Calculated properties

With PBEsol, we obtain for Pd4Co3CuO8 (space group R-3m) a cell volume V (hexagonal axes) of 494.9 Å³ and a number of atoms in the cell of 48.